Calculated properties

r²SCAN+U, quasi-harmonic to first order, at constant pressure, with the electrons' part, if any gives MgAl2TiO6 (R3) a heat capacity at constant pressure at 300 K by r2SCAN+U of 174 J/(mol K).
r²SCAN predicts that ZrFeCoGe2 (I-4m2) has an energy above hull of 124 meV/atom, a cohesive energy of 4.91 eV/atom, a states at Fermi level of 0.42 per eV per atom, an unenhanced Sommerfeld coefficient of 4.95 mJ/(mol K²) and a density of 7.72 g/cm³.
PBEsol+DMFT predicts that Zr$_6$FeAl$_2$ (No. 189) has an electronic heat capacity coefficient γ of 30.420 mJ/(mol K²).
Experiment gives BaSeO3 (P21/m) a standard entropy of 145.59 J/(mol K) (298.15 K, derived from Gibbs energy and enthalpy). PET-OMAD-S (machine-learned potential) predicts that BaSeO$_3$ (No. 11) has a lowest optical phonon at the zone centre (negative if imaginary) of 64.63 cm⁻¹, a mean linear thermal expansion coefficient at 300 K of 26.48 10⁻⁶/K, a mean Grüneisen parameter at 300 K of 1.761, a heat capacity at constant pressure at 300 K of 105.75 J/(mol K) and an entropy at 298.15 K of 141.60 J/(mol K).
r²SCAN gives BaRuIrAs$_2$ (No. 119) an energy above hull of 0.0 meV/atom, a cohesive energy of 5.06 eV/atom, a states at Fermi level of 0.43 per eV per atom, an unenhanced Sommerfeld coefficient of 5.00 mJ/(mol K²), a density of 8.94 g/cm³ and a formation energy with spin-orbit coupling of -0.806 eV/atom.
r²SCAN gives RbScCr$_2$O$_8$ (No. 12) a vibrational entropy (50 K) of 42 J/(mol K), a vibrational entropy (100 K) of 102 J/(mol K), a vibrational entropy (200 K) of 205 J/(mol K), a vibrational entropy (298 K) of 286 J/(mol K), a vibrational entropy (600 K) of 458 J/(mol K) and a vibrational entropy (1000 K) of 601 J/(mol K).
PBEsol+DMFT gives Zr$_2$CrAg (No. 123) an electronic heat capacity coefficient γ of 12.596 mJ/(mol K²).
r²SCAN predicts that Mg2TiZn6 (P6/mmm) has an energy above hull of 57 meV/atom, a cohesive energy of 2.03 eV/atom, a states at Fermi level of 0.32 per eV per atom, an unenhanced Sommerfeld coefficient of 6.75 mJ/(mol K²) and a density of 5.70 g/cm³.
PBEsol+DMFT gives CoSc$_2$O (No. 166) (under uniaxial strain of -1% in the [0001] direction) an electronic heat capacity coefficient γ of 8.300 mJ/(mol K²).
r²SCAN+rVV10 gives AgMg2InSe4 (I-42m) a vibrational entropy (50 K) of 54.4 J/(mol K), a vibrational entropy (100 K) of 124.8 J/(mol K), a vibrational entropy (200 K) of 232.0 J/(mol K), a vibrational entropy (298 K) of 304.8 J/(mol K), a vibrational entropy (600 K) of 440.0 J/(mol K) and a vibrational entropy (1000 K) of 540.8 J/(mol K).
PBEsol+DMFT predicts that Zr$_2$Ti$_2$C$_3$ (No. 12) (under +4.5% shear between [001] and [010]) has an electronic heat capacity coefficient γ of 7.476 mJ/(mol K²).
r²SCAN gives Hf$_3$TiSi$_4$ (No. 6) an energy above hull of 15 meV/atom, a cohesive energy of 6.13 eV/atom, a states at Fermi level of 0.21 per eV per atom, an unenhanced Sommerfeld coefficient of 3.92 mJ/(mol K²), a density of 8.79 g/cm³ and a formation energy with spin-orbit coupling of -0.831 eV/atom.
r²SCAN+rVV10 predicts that Ba$_4$PdP$_2$ (No. 122) has an isochoric heat capacity (50 K) of 96.6 J/(mol K), an isochoric heat capacity (100 K) of 142.1 J/(mol K), an isochoric heat capacity (200 K) of 164.5 J/(mol K), an isochoric heat capacity (298 K) of 170.1 J/(mol K), an isochoric heat capacity (600 K) of 173.6 J/(mol K) and an isochoric heat capacity (1000 K) of 174.3 J/(mol K).
PBEsol+DMFT at 600 K with a fixed double counting gives Th3AuC (Cmcm) a magnetic ions' share of the states at the poorer edge of the gap by DMFT, taken as 0 if there is no gap or a wide band sets it of 0.00 % and an electronic heat capacity coefficient by DMFT of 9.40 mJ/(mol K²).
r²SCAN gives Y$_3$Mg$_2$Au$_3$Cd (No. 38) an energy above hull of 0.0 meV/atom, a cohesive energy of 3.76 eV/atom, a states at Fermi level of 0.67 per eV per atom, an unenhanced Sommerfeld coefficient of 14.31 mJ/(mol K²), a density of 8.33 g/cm³ and a formation energy with spin-orbit coupling of -0.779 eV/atom.
PBEsol+DMFT gives δ-Ni2Al3 (P-3m1) an electronic heat capacity coefficient γ of 3.515 mJ/(mol K²).